Calculated properties

BaSrZrSnO₆ (space group P4₂/mmc) / rigid-ion Morse (force field) / cell volume V 283.5 Å³ / number of atoms in the cell 20